Within r2SCAN+rVV10, CrNbS5 (space group No. 11) is found to have an EFG tensor eigenvalue V_zz for Cr of 1.53 ×10²¹ V/m², a chromium electric field gradient (EFG) asymmetry parameter of 0.26, a Cr quadrupolar coupling constant C_Q (absolute value) of 5.54 MHz, a highest Cr NQR frequency of 2.80 MHz, an EFG tensor eigenvalue V_zz for Nb of 3.05 ×10²¹ V/m² and a niobium electric field gradient (EFG) asymmetry parameter of 0.28.
Within r2SCAN meta-GGA, ScPd2Zn3 (space group No. 191) is found to have an EFG tensor eigenvalue V_zz for Sc of 5.51 ×10²¹ V/m², a scandium electric field gradient (EFG) asymmetry parameter of 0.00, a Sc quadrupolar coupling constant C_Q (absolute value) of 29.3 MHz, a highest Sc NQR frequency of 6.28 MHz, an EFG tensor eigenvalue V_zz for Pd of 0.40 ×10²¹ V/m² and a palladium electric field gradient (EFG) asymmetry parameter of 0.00.
Ba2InO4 (space group No. 139) was studied in r2SCAN meta-GGA, where its ε_1 at 633 nm equals -0.66 and its absorptive part ε_2 of the complex permittivity for 633 nm light equals 1.9.
Within r2SCAN+rVV10, ZrNbSe4 (space group P2/m) is found to have an incompressibility of 39 GPa.
Within r2SCAN+U, VAs2O7 (space group No. 4) (at T = 300 K) is found to have a median phonon MFP for thermal transport of 21 nm, a median v_g (heat carriers) of 2.5 km s⁻¹ and a thermal-conductivity-weighted median phonon lifetime of 6.9 ps.
Within r2SCAN meta-GGA, a (110) slab of FeIrCo4 (space group No. 47) (4.1 Å slab) (remark: not the ground state; doubtful: it includes the strain energy of another functional's geometry) is found to have a surface energy of 2.2 J/m2.
Within r2SCAN with HSE06 band edges, a Sb-on-Sn substitution in Er3CuSnS7 (space group No. 173) (remark: 4f levels left out) is found to have a donor level (+1/0) above E_v of 1.23 eV, a donor level (+1/0) below E_c of 1.25 eV, an acceptor level (0/-1) above E_v of 1.39 eV and an acceptor level (0/-1) below E_c of 1.10 eV.
CaIn4Sb2 (space group No. 12) was studied in PET-MAD-S 1.6 (machine-learned potential), where its Hill-averaged shear modulus G_H equals 12.01 GPa, its isotropic Young's modulus in the Voigt–Reuss–Hill (VRH) scheme equals 32.41 GPa, its ω_max(Γ) of the simulation cell equals 186.3 1/cm, its Poisson's ratio (Hill) equals 0.349, its longitudinal sound velocity v_l (polycrystalline) equals 2.846 km s⁻¹ and its polycrystalline transverse sound velocity equals 1.372 km s⁻¹.
Within r2SCAN meta-GGA, Rh (space group Fm-3m) (+2% uniaxial strain along [110], other dimensions held) is found to have a DOS near E_F (about ±0.2 eV) of 1.312 states/eV per atom, an average band velocity magnitude at E_F of 6.094 10⁵ m/s, a strain energy per atom of 8.649 meV atom⁻¹ and a uniaxial stress σ (positive in tension) of 9.534 GPa.
RbIn2TaCl8 (space group No. 10) was studied in r2SCAN+rVV10, where its 4p orbital population per Rb atom (occupied states) equals 6.0, its normalized first moment of the occupied Rb 4p projected density of states about the VBM equals -10.48 eV, its 5s orbital population per In atom (occupied states) equals 1.9, its normalized first moment of the occupied In 5s projected density of states about the VBM equals -2.36 eV, its 5p orbital population per In atom (occupied states) equals 0.8 and its 5d orbital population per Ta atom (occupied states) equals 3.3.
Within r2SCAN+rVV10, C4H6O3 (space group No. 14) is found to have a mean C Bader volume of 6.6 Å³, a mean H Bader volume of 5.7 Å³ and a mean O Bader volume of 14.4 Å³.
ScTaO4 (space group No. 30) was studied in r2SCAN meta-GGA, where its maximum phonon frequency equals 856 1/cm, its arithmetic mean of the phonon frequencies equals 379 1/cm, its Debye temperature θ_D from the average phonon frequency equals 728 K, its largest phonon band gap equals 15 1/cm, its ZPE equals 70.6 meV atom⁻¹ and its specific heat capacity at constant volume c_V (T = 298 K) equals 0.385 J g⁻¹ K⁻¹.